Within SevenNet-0+D3(BJ) (machine-learned potential), ordered CaMgSe1.5S0.5 (Amm2, No. 38) (remark: doubtful: the cell and its end members may not have kept one structure) is found to have an energy of mixing from CaMgS2 and CaMgSe2 in the Cmcm structure of 6.789 meV/atom.